First-principles data

FePdP (P4/nmm) by PBEsol => conventional cell volume (Z = 2) 74.01 Å³, volume per atom 12.34 Å³
TlLuPo2 (R-3m) by PET-MAD-S 1.6 (machine-learned potential) => conventional cell volume (hexagonal axes, 12 atoms) 439.4 Å³
Ba3CuO2F4 (P21/m) by r2SCAN+rVV10 => conventional cell volume 380.4 Å³, number of atoms in the cell 20
NiCuPt10 (Imm2) by EAM (force field) => conventional cell volume (Z = 2) 346.0 Å³, volume per atom 14.42 Å³